Simulation summary

Task: estimate the r²SCAN result for tetragonal YPt7Sn2Ge2 in I4/mmm, tetragonal.
Answer: ρλ product along the least favorable axis 42.8 ×10⁻¹⁶ Ω m²

Task: estimate the r²SCAN result for tetragonal BaZn3Al4 in P4/mmm, tetragonal.
Answer: ρλ product along the least favorable axis 43.4 ×10⁻¹⁶ Ω m²

Q: What does r²SCAN give for Sr2Tc2Si2C in C2/m?
A: The ρλ product along the least favorable axis is 48.9 ×10⁻¹⁶ Ω m².

Q: What does r²SCAN give for hexagonal Cr5P3 in P63/mcm, hexagonal?
A: The ρλ product along the least favorable axis is 28.4 ×10⁻¹⁶ Ω m².

Q: What does r²SCAN give for orthorhombic Sc2Zn3Al3 in Amm2, orthorhombic?
A: The ρλ product along the least favorable axis is 20.7 ×10⁻¹⁶ Ω m².

Q: What does r²SCAN give for tetragonal Ta4CoRh in P4/mcc, tetragonal?
A: The ρλ product along the least favorable axis is 19.3 ×10⁻¹⁶ Ω m².

Task: estimate the r2SCAN+rVV10 result for Ni3PtSe8 in R-3m.
Answer: ρλ product along the least favorable axis 33.9 ×10⁻¹⁶ Ω m²

Q: What does r²SCAN give for monoclinic Fe2Ni2Pd2Pt in C2/m, monoclinic?
A: The ρλ product along the least favorable axis is 14.0 ×10⁻¹⁶ Ω m² and the charge-current spin polarization Pj is 69 %.